Computed values

r2SCAN+rVV10 run on Cu2BeSnTe4 (I-4), at 300 K finished: a-axis lattice thermal conductivity = 9.8 W/(m K), lattice thermal conductivity along the b axis = 9.8 W/(m K), κ_L along c = 8.3 W/(m K)
r2SCAN run on SrRh2Sb2 (I4/mmm, no. 139) finished: N(E_F) with SOC = 0.65 per eV per atom
r2SCAN run on La2Pt5Ge (Cm) finished: 4s-projected electron count per Ge site in the occupied bands = 1.4, Ge 4s-band center vs. E_F (occupied states) = -9.81 eV, 4p-projected electron count per Ge site in the occupied bands = 2.8, Ge 4p-band center vs. E_F (occupied states) = -4.16 eV
r2SCAN+U run on BaGd2NiO5 (Immm, no. 71), temperature: 300 K finished: ω at 50% κ_ph accumulation (100 nm grains) = 76 cm^-1, ω at 90% κ_ph accumulation (100 nm grains) = 291 cm^-1
HSE06 + spin-orbit coupling run on In3AsSe3 (Cm, no. 8) finished: intrinsic S(600 K) along the σ_max axis = -298 μV K⁻¹, intrinsic S(900 K) along the σ_max axis = -195 μV K⁻¹, thermoelectric power of the undoped crystal along its second-best conducting axis at 600 K = -724 μV K⁻¹, thermoelectric power of the undoped crystal along its second-best conducting axis at 900 K = -502 μV K⁻¹, intrinsic S at T = 600 K along the principal axis with the smallest σ = -735 μV K⁻¹, intrinsic S at T = 900 K along the principal axis with the smallest σ = -505 μV K⁻¹
r2SCAN+rVV10 run on CsGaTe2 (C2/c, no. 15) finished: m_e* (4° from [100]) = 0.32 m_0, m_e*[010] = 0.33 m_0, electron m* at 4° relative to the a–b plane normal = 2.6 m_0
r2SCAN+rVV10 with HSE06 band edges run on Fm-3m Au(111) on Pnma Ca2SiO4(010) (remark: this method failed a lab check: a barrier's change between two metals on one substrate) finished: n-type barrier height = 3.37 eV, p-type barrier height = 2.56 eV
r2SCAN run on Zr(TeO3)2 (P21) finished: theoretical density = 4.99 g/cm3, signed distance to the hull of all other phases (positive above) = 17 meV atom⁻¹, E_coh = 4.98 eV per atom
r2SCAN with HSE06 band edges run on AgCuO2 (C2/m, no. 12), H interstitial (H_i), chemical potential limit: equilibrium with host decomposition phases finished: formation energy ΔE_f with the Fermi level at the center of the bandgap = 0.62 eV
r2SCAN+rVV10 run on Ca2Br3Cl (C2/m, no. 12) finished: formation energy from the elements = -2.4 eV per atom
r2SCAN run on Sc2Ag3Ga2 (Cmmm, no. 65) finished: ρ × λ (worst axis) = 19.5 ×10⁻¹⁶ Ω m²
r2SCAN+U run on LaCeAl2O6 (R32, no. 155) finished: separation of the two highest valence bands in the VBM spin channel = 2.11 eV, splitting between the highest spin-up and highest spin-down valence states = 2.17 eV
r2SCAN run on ErS2 (P21/c), at 300 K finished: median phonon mean free path for heat conduction = 20 nm, thermal-conductivity-weighted median phonon group velocity = 2.4 km/s, thermal-conductivity-weighted median phonon lifetime = 8.5 ps
r2SCAN run on HfZr2PbO8 (I-42m, no. 121) finished: static k value = 73
r2SCAN run on D019 MoRh3, (10-11) slab, terminated by 2 Rh, with MoRh beneath finished: mean of the two principal surface stresses (tension positive) = 3.8 N/m
r2SCAN+U+rVV10 run on KIn2CrCl6 (P21/c) finished: effective density of states in the valence band at room temperature = 1.7e+20 cm⁻³, separation of the two highest valence bands in the VBM spin channel = 0.00 eV, splitting between the highest spin-up and highest spin-down valence states = 0.07 eV
r2SCAN run on EuPtGe (P213, no. 198) (remark: metallic, and in good metals electrons carry most of the heat) finished: B/G ratio = 4.20, longitudinal elastic wave velocity (v_l) = 3.32 km/s, sound velocity v_T (shear mode) = 1.41 km/s, average sound velocity = 1.60 km/s, θ_D = 167 K, lower limit of lattice thermal conductivity = 0.42 W/(m K)
PBE0 run on beta-silicon nitride (P63/m, no. 176), defect pair of a N vacancy defect and an O atom occupying a N lattice site (Vac_N–O_N) (remark: the host may rearrange around O_N–v_N(-4); O_N–v_N(-4) may not be converged; the host may rearrange around O_N(-3); some electrons of O_N(-3) may be the host's own) finished: binding energy of the complex (O_N^{-3} + Vac_N^{-1} -> (O_N-Vac_N)^{-4}, energy cost of separating the pair) = 1.00 eV
MACE-MPA-0 (machine-learned potential) run on TiAu2 (I4/mmm, no. 139), +2.4% (100) biaxial strain finished: wavenumber of the lowest-lying optical phonon at the Brillouin zone centre (negative if imaginary) = 99.79 cm^-1
r2SCAN run on LaBiO4 (C2/c, no. 15), temperature: 300 K finished: lattice contribution to the thermal conductivity along a within one grain of size 100 nm = 3.8 W/(m K), intragranular κ_lat along the b axis (grain size 100 nm) = 2.5 W/(m K), lattice contribution to the thermal conductivity along c within one grain of size 100 nm = 3.4 W/(m K)
r2SCAN+rVV10 with HSE06 band edges run on HfS2 (hafnium disulfide) (R-3m, no. 166), Al atom occupying a Hf lattice site (Al_Hf) (remark: further charges may be stable) finished: E(0/−1) - E_VBM = 0.25 eV, E_CBM - E(0/−1) = 1.57 eV
r2SCAN with HSE06 band edges run on calcite-type zinc carbonate, Cu interstitial (Cu_i), in the growth limit that most favours this defect finished: formation energy ΔE_f with the Fermi level at the center of the bandgap = 3.07 eV
r2SCAN run on Y3Rh9GeB2 (P-3m1, no. 164) finished: total magnetic moment per atom = 0.1 μ_B/atom
r2SCAN run on VWMn2 (P4/mmm, no. 123) finished: EFG tensor eigenvalue V_zz for Mn = 0.31 ×10²¹ V/m², EFG asymmetry parameter η at the Mn site = 0.00, size of the Mn NMR quadrupolar coupling C_Q = 2.49 MHz, frequency of the uppermost Mn NQR line = 0.746 MHz